Compound, Symmetry, Theory, "Electrons per atom (filled shells, Ni 3d)", "Band centre from the valence band top (filled shells, Ni 3d) [eV]", "Electrons per atom (filled shells, Fe 3d)", "Band centre from the valence band top (filled shells, Fe 3d) [eV]", "Electrons per atom (filled shells, P 3p)", "Band centre from the valence band top (filled shells, P 3p) [eV]"
Ni₃Fe₄(PO₄)₆, "P1̄, No. 2", r2SCAN+U, 8.2, -2.48, 5.6, -5.84, 1.0, -5.31